Task: estimate the r2SCAN+rVV10 result for K2(SO3F)(HSO4)·2H2O (Pc).
Answer: conventional cell volume (Z = 2) 470.1 Å³ and volume per atom 12.37 Å³

Task: estimate the PET-OMAD-S (machine-learned potential) result for YIn2AlN4 (Pm).
Answer: conventional cell volume (Z = 1) 116.6 Å³

Q: What does GAM give for InGaAl4Sb4As2 (Cm)?
A: The conventional cell volume (Z = 2) is 714.5 Å³ and the volume per atom is 29.77 Å³.

Q: What does r²SCAN give for Ta8Cr intermetallic (I4/mmm)?
A: The conventional cell volume (Z = 2) is 314.3 Å³.

Task: estimate the r2SCAN+rVV10 result for PtSnS (Pca21).
Answer: conventional cell volume 231.1 Å³ and number of formula units Z 4

Q: What does PET-OMat-S (machine-learned potential) give for Fe2CoNi intermetallic (P4/mmm) (remark: doubtful: it relaxed to a cell whose proportions differ from the given one's by over 8%)?
A: The conventional cell volume is 45.51 Å³ and the number of formula units Z is 1.

Task: estimate the r2SCAN+U result for the strontium chromium fluoride Sr2CrF6 (I4/mmm).
Answer: conventional cell volume 264.8 Å³ and number of formula units Z 2

Q: What does rMS-RPBEl give for tantalum heminitride (P-31m)?
A: The conventional cell volume is 119.4 Å³ and the number of atoms in the cell is 9.

Q: What does r²SCAN give for the calcium uranium nitride CaU2N4 (R-3m)?
A: The conventional cell volume (hexagonal axes) is 296.7 Å³ and the number of formula units Z is 3.

Task: estimate the PBE result for IrRu7Ge2Si6 (Pm).
Answer: conventional cell volume 224.6 Å³ and number of formula units Z 1

Q: What does PBEsol give for Co4P6N12S (I-43m) (remark: not the ground state)?
A: The conventional cell volume is 537.3 Å³ and the number of atoms in the cell is 46.

Q: What does HSE06 give for the titanium tantalum vanadium carbide TiTa2VC3 (R3m)?
A: The conventional cell volume (hexagonal axes) is 239.3 Å³ and the number of atoms in the cell is 21.

Task: estimate the rigid-ion Morse (force field) result for the barium strontium zirconium oxide BaSr3Zr4O12 (P-42m).
Answer: conventional cell volume 286.5 Å³, number of formula units Z 1 and volume per atom 14.33 Å³

Task: estimate the r²SCAN result for the gold tantalum oxide AuTaO4 (P-1).
Answer: conventional cell volume (Z = 2) 157.3 Å³

Q: What does r²SCAN give for Ta2Mo3IrAl2 intermetallic (P4mm)?
A: The conventional cell volume is 126.3 Å³ and the number of formula units Z is 1.

Q: What does PBEsol give for Ta10VMo intermetallic (I4/mmm)?
A: The conventional cell volume is 410.4 Å³ and the number of formula units Z is 2.

Q: What does PET-MAD-S 1.6 (machine-learned potential) give for Hg2Zn3Se4Te (R3m)?
A: The conventional cell volume (hexagonal axes) is 792.4 Å³, the number of atoms in the cell is 30 and the volume per atom is 26.41 Å³.

Task: estimate the MACE-MPA-0 (machine-learned potential) result for the iron zinc mercury antimonide Fe2ZnHgSb4 (P-3m1).
Answer: conventional cell volume 340.6 Å³ and number of atoms in the cell 16

Q: What does r2SCAN+U+rVV10 give for the rubidium potassium chromium iodide Rb3K3CrI8 (C2/m)?
A: The conventional cell volume is 1401 Å³ and the number of atoms in the cell is 30.

Q: What does r²SCAN give for CeTe2O6 (Pbcn)?
A: The conventional cell volume is 545.8 Å³ and the number of formula units Z is 4.

Q: What does SevenNet-0+D3(BJ) (machine-learned potential) give for Sb2S3 (R-3m)?
A: The conventional cell volume (hexagonal axes, 15 atoms) is 354.3 Å³.

Q: What does r2SCAN+rVV10 give for the copper niobium telluride Cu3NbTe4 (I-42m)?
A: The conventional cell volume is 425.1 Å³, the number of formula units Z is 2 and the volume per atom is 26.57 Å³.

Task: estimate the PBEsol result for Ta3Nb (Fm-3m).
Answer: conventional cell volume 281.9 Å³ and number of formula units Z 4

Q: What does r2SCAN+U give for the lanthanum iron tin oxide LaFe2SnO6 (P1)?
A: The conventional cell volume is 123.7 Å³ and the number of atoms in the cell is 10.